Crystal  Space group  Method  Nearest neighbours (Zr–N) [Å]
Zr6N  No. 162  r2SCAN  2.26